{"compound": "rutile TiO₂", "system": "rhodium-on-titanium substitution", "method": "HSE06 hybrid DFT", "trap level E_t − E_v (+1/0) [eV]": 0.78, "trap depth E_c − E_t (+1/0) [eV]": 2.62, "trap level E_t − E_v (0/-1) [eV]": 1.17, "trap depth E_c − E_t (0/-1) [eV]": 2.23, "trap level E_t − E_v (-1/-2) [eV]": 3.17, "trap depth E_c − E_t (-1/-2) [eV]": 0.23}
{"compound": "Ga3O3(PO4)", "space_group": "R3m", "system": "S on O's site, site 9b at 0.21 0.79 0.77", "method": "DD-RSH-CAM", "remark": "further charges may be stable", "trap level E_t − E_v (+4/+2) [eV]": 2.55, "trap depth E_c − E_t (+4/+2) [eV]": 4.88, "trap level E_t − E_v (+2/0) [eV]": 3.10, "trap depth E_c − E_t (+2/0) [eV]": 4.33}
{"compound": "tetragonal AgHg₂AlS₄", "space_group": "I4̄2m, No. 121", "system": "silicon-on-aluminum substitution", "method": "HSE06 hybrid DFT", "trap level E_t − E_v (+1/0) [eV]": 1.57, "trap depth E_c − E_t (+1/0) [eV]": 0.00}
{"compound": "monoclinic Cu₂SiSe₃", "space_group": "Cc, No. 9", "system": "copper self-interstitial", "method": "r²SCAN with HSE06 band edges", "remark": "further charges may be stable", "trap level E_t − E_v (+1/-1) [eV]": 1.23, "trap depth E_c − E_t (+1/-1) [eV]": 0.16}
{"compound": "Pt2SnS6", "space_group": "C2/m", "system": "interstitial Pt", "method": "HSE06 hybrid DFT", "remark": "further charges may be stable", "trap level E_t − E_v (+1/0) [eV]": 1.15, "trap depth E_c − E_t (+1/0) [eV]": 0.78}
{"compound": "cubic K₄GeSe₄", "space_group": "P4̄3n, No. 218", "system": "hydrogen interstitial", "method": "DD-RSH-CAM", "remark": "further charges may be stable", "trap level E_t − E_v (+1/-1) [eV]": 3.13, "trap depth E_c − E_t (+1/-1) [eV]": 1.30}
{"compound": "α-PbO", "system": "nitrogen-on-oxygen substitution", "method": "HSE06 hybrid DFT", "remark": "further charges may be stable", "trap level E_t − E_v (0/-1) [eV]": 0.59, "trap depth E_c − E_t (0/-1) [eV]": 1.37}
{"compound": "tetragonal LaOF", "system": "hafnium-on-lanthanum substitution", "method": "r²SCAN with HSE06 band edges", "trap level E_t − E_v (+1/0) [eV]": 4.74, "trap depth E_c − E_t (+1/0) [eV]": 1.62, "trap level E_t − E_v (0/-1) [eV]": 4.87, "trap depth E_c − E_t (0/-1) [eV]": 1.50}
{"compound": "chalcopyrite BeSnAs2", "space_group": "I-42d", "system": "As on Sn's site", "method": "r²SCAN with HSE06 band edges", "trap level E_t − E_v (+1/0) [eV]": 0.55, "trap depth E_c − E_t (+1/0) [eV]": 0.79}
{"compound": "monoclinic Cs₃Y(PO₄)₂", "space_group": "P2₁, No. 4", "system": "fluorine-on-oxygen substitution, Wyck. 2a, frac. coords. 0.43 0.32 0.99", "method": "HSE06 hybrid DFT", "trap level E_t − E_v (+1/-1) [eV]": 4.20, "trap depth E_c − E_t (+1/-1) [eV]": 2.05}
{"compound": "orthorhombic LiMg₂InSe₄", "space_group": "Pmn2₁, No. 31", "system": "tin-on-indium substitution", "method": "HSE06 hybrid DFT", "trap level E_t − E_v (+1/0) [eV]": 2.19, "trap depth E_c − E_t (+1/0) [eV]": 0.92, "trap level E_t − E_v (0/-1) [eV]": 2.49, "trap depth E_c − E_t (0/-1) [eV]": 0.62}
{"compound": "tetragonal PtS", "system": "chlorine-on-sulfur substitution", "method": "r²SCAN with HSE06 band edges", "remark": "further charges may be stable", "trap level E_t − E_v (+1/0) [eV]": 1.63, "trap depth E_c − E_t (+1/0) [eV]": 0.02}
{"compound": "amorphous GeO2", "system": "interstitial Cl, mean over sites", "method": "r2SCAN meta-GGA", "remark": "the same calculation in HSE06 failed its lab check; a learned potential made the glass", "trap level E_t − E_v (+1/0) [eV]": 1.14, "trap level E_t − E_v (0/-1) [eV]": 1.34, "trap level E_t − E_v (+1/-1) [eV]": 1.24}
{"compound": "β-TeO₂", "space_group": "Pbca, No. 61", "system": "oxygen self-interstitial", "method": "HSE06 hybrid DFT", "remark": "further charges may be stable", "trap level E_t − E_v (0/-2) [eV]": 1.95, "trap depth E_c − E_t (0/-2) [eV]": 1.34}
{"compound": "beta-V₂O₅", "system": "oxygen self-interstitial", "method": "DD-RSH-CAM", "trap level E_t − E_v (+1/0) [eV]": 2.91, "trap depth E_c − E_t (+1/0) [eV]": 0.90}
{"compound": "monoclinic SrGa₂O₄", "space_group": "P2₁/c, No. 14", "system": "oxygen self-interstitial", "method": "HSE06 hybrid DFT", "trap level E_t − E_v (+1/0) [eV]": 1.04, "trap depth E_c − E_t (+1/0) [eV]": 3.53, "trap level E_t − E_v (0/-2) [eV]": 2.64, "trap depth E_c − E_t (0/-2) [eV]": 1.93}